First-principles data

r²SCAN run on ordered AgBSe1.5S0.5 in C2, (210) facet, top layer Se, then AgB2Se, from the bulk band edges finished: VBM depth below vacuum = 5.65 eV
r2SCAN+rVV10 run on C15H9BF2O3 in P-1 finished: hole effective mass at 7° from the a axis = 6.3 m₀, hole mass mh at 12 degrees from [01−1] = 13 m₀